## Sc5Mg24 (space group I-43m, #217)
r2SCAN meta-GGA results
Sc 3d partial density of states at the Fermi level per eV per Sc atom: 1.76

## Ba3Bi2(PO4)4 (space group C2/c, #15), Ba antisite on the Bi site
r2SCAN with HSE06 band edges results
remark: further charges may be stable
zero-phonon line energy E_ZPL for capture of an electron by the defect with charge 0: 4.04 eV
dFC (electron capture, initial charge state 0): 1.38 eV
mean energy of the phonons coupled to electron capture by a center of charge 0: 68 meV
Huang–Rhys factor (lower bound) for electron capture in the 0 charge state: 20.1
configuration-coordinate crossing-point barrier for electron capture by the 0 charge state: 1.28 eV
free-to-bound emission peak (radiative electron capture, initial q = 0): 2.66 eV

## Mg2Co5Ge4 (space group Fmmm, #69)
r2SCAN meta-GGA results
resistivity–mean free path product along the worst axis: 32.4 ×10⁻¹⁶ Ω m²
spin polarisation of the current: -39 %

## LaMg3Sb3 (space group R-3, #148)
r2SCAN+rVV10 results
centroid of the La-projected phonon DOS: 96 cm-1
centroid of the Mg-projected phonon DOS: 213 cm-1
centroid of the Sb-projected phonon DOS: 106 cm-1

## MnFe8P (space group P63/mmc)
r2SCAN meta-GGA results
formation enthalpy: -0.1 eV/atom

## Na2Ti3O7 (space group P21/m, #11), at 300 K
r2SCAN meta-GGA results
phonon thermal conductivity along the a axis: 1.4 W/m·K
lattice thermal conductivity along the b axis: 2.7 W/m·K
lattice thermal conductivity κl in the c direction: 2.0 W/m·K

## Sr2MgAg (space group P4/mmm, #123)
r2SCAN meta-GGA results
DOS(EF): 0.85 per eV per atom

## GeS (space group Amm2)
HSE06 hybrid DFT results
density of states N(E) averaged over approximately EF ± 0.4 eV: 0.042 states/eV per atom